Computed values

monoclinic Mg3HfO5 [Pc] was studied in r²SCAN, where its conventional cell volume (Z = 8) equals 750.2 Å³.
rhombohedral Al5B2P2N5 [R3m] was studied in PBEsol, where its conventional cell volume (hexagonal axes, Z = 3) equals 462.0 Å³.
Within PET-OMAD-S (machine-learned potential), rock-salt lithium iodide is found to have a conventional cell volume (Z = 4) of 205.2 Å³ and a volume per atom of 25.65 Å³.
Within r²SCAN, hexagonal TlPbBi [P-6m2] is found to have a conventional cell volume of 93.90 Å³, a number of atoms in the cell of 3 and a volume per atom of 31.30 Å³.
tetragonal SrTiN2 [P4/nmm] was studied in AM05, where its conventional cell volume equals 114.8 Å³ and its number of formula units Z equals 2.
trigonal ordered ZnSe0.5Te0.5 [P3m1] was studied in LDA, where its conventional cell volume (4 atoms) equals 96.34 Å³.
orthorhombic trinickel boride [Pnma] was studied in vdW-DF2, where its conventional cell volume (Z = 4) equals 162.4 Å³.
MgScTa [I4mm] was studied in HSE06, where its conventional cell volume (Z = 2) equals 126.2 Å³ and its volume per atom equals 21.03 Å³.
Within PBEsol, Mg3La3NiPd2 [P-62m] is found to have a conventional cell volume of 203.5 Å³, a number of atoms in the cell of 9 and a volume per atom of 22.61 Å³.
Within r2SCAN+rVV10, rhombohedral DyBiSe3 [R3m] is found to have a conventional cell volume (hexagonal axes, Z = 3) of 426.3 Å³.
Within vdW-DF3-opt2, rhombohedral lanthanum oxyfluoride is found to have a conventional cell volume (hexagonal axes, 18 atoms) of 285.6 Å³.
monoclinic SnGe6C [Pm] was studied in PBEsol, where its conventional cell volume equals 166.8 Å³, its number of formula units Z equals 1 and its volume per atom equals 20.85 Å³.
Within PBEsol, rhombohedral CoNiSi4 [R-3m] is found to have a conventional cell volume (hexagonal axes, Z = 3) of 227.6 Å³ and a volume per atom of 12.65 Å³.
Within rigid-ion Morse (force field), tetragonal barium orthostannate [I4/mmm] is found to have a conventional cell volume of 229.1 Å³ and a number of atoms in the cell of 14.
Within r2SCAN+D4, triclinic C6H8F4Hg2N2 [P-1] is found to have a conventional cell volume (Z = 1) of 217.4 Å³ and a volume per atom of 9.881 Å³.
Within r2SCAN+rVV10, hexagonal Zr3Ni3Ge2Si [P-62m] is found to have a conventional cell volume of 136.7 Å³ and a number of atoms in the cell of 9.